Simulation summary

hexagonal MgIn2P2 [#194] was studied in r2SCAN+SOC (remark: doubtful: it includes the strain energy of another functional's geometry), where its ΔHf equals -0.42 eV atom⁻¹.

triclinic C16H28O2S2Si4 [#2] was studied in r2SCAN+rVV10, where its ΔHf equals -0.30 eV atom⁻¹.

Within MS0, tetragonal Bi2LaAlO6 [#123] is found to have a ΔHf of -1.67 eV atom⁻¹.

Within rMS-RPBEl, hexagonal SrFe2HfO6 [#187] (remark: doubtful: it includes the strain energy of another functional's geometry) is found to have a ΔHf of -1.46 eV atom⁻¹.

trigonal K3HoOs2O9 [#164] was studied in r2SCAN meta-GGA, where its ΔHf equals -1.93 eV atom⁻¹.

cubic Ti3AlC [#221] was studied in GAM, where its ΔHf equals -0.35 eV atom⁻¹.

Within r2SCAN+U, tetragonal Sr5BiNi2O10 [#139] is found to have a ΔHf of -2.21 eV atom⁻¹.

tetragonal La2Rh5Zn2Sn [#127] was studied in r2SCAN meta-GGA, where its ΔHf equals -0.65 eV atom⁻¹.

monoclinic Lu2Sc3O7 [#12] was studied in r2SCAN meta-GGA, where its ΔHf equals -3.72 eV atom⁻¹.

Within TM, MgIr2Ga [P4/mmm] is found to have a ΔHf of -0.46 eV atom⁻¹.

Ca4Pb2Bi [I-42d] was studied in DFT (PBEsol), where its ΔHf equals -0.59 eV atom⁻¹.

Within r2SCAN meta-GGA, triclinic K2Ni2ZrS4 [#2] is found to have a ΔHf of -1.26 eV atom⁻¹.

orthorhombic PrPt3In2 [#62] was studied in r2SCAN meta-GGA, where its ΔHf equals -0.88 eV atom⁻¹.

tetragonal CaRhIrAs2 [#119] was studied in r2SCAN meta-GGA, where its ΔHf equals -0.74 eV atom⁻¹.

tetragonal Fe5Ir [#123] was studied in MACE-MPA-0 (machine-learned potential), where its ΔHf equals -0.02 eV atom⁻¹.

monoclinic ordered Sc3Al0.5Ga0.5Si2 [#12] was studied in vdW-DF3-opt2, where its ΔHf equals -0.72 eV atom⁻¹.

TcBr4 [Pbca] was studied in r2SCAN+rVV10, where its ΔHf equals -0.57 eV atom⁻¹.

Within r2SCAN meta-GGA, Ba2CuGa3Sn4 [P-4m2] is found to have a ΔHf of -0.40 eV atom⁻¹.

Sn2GeSi [P-6m2] was studied in r2SCAN+SOC, where its ΔHf equals 0.09 eV atom⁻¹.

Within mBEEF, monoclinic Cu2CrScO4 [#12] (remark: doubtful: it includes the strain energy of another functional's geometry) is found to have a ΔHf of -2.14 eV atom⁻¹.

tetragonal cadmium thioaluminate [#111] was studied in N12, where its ΔHf equals -0.84 eV atom⁻¹.

Cd3ZnTe4 [R3m] was studied in r2SCAN+rVV10, where its ΔHf equals -0.51 eV atom⁻¹.

hexagonal CaCuBi [#186] was studied in r2SCAN meta-GGA (remark: doubtful: it relaxed to a cell whose proportions differ from the given one's by over 8%), where its ΔHf equals -0.58 eV atom⁻¹.

GaAl4NAs4 [Imm2] was studied in mBEEF (remark: doubtful: it includes the strain energy of another functional's geometry), where its ΔHf equals -0.58 eV atom⁻¹.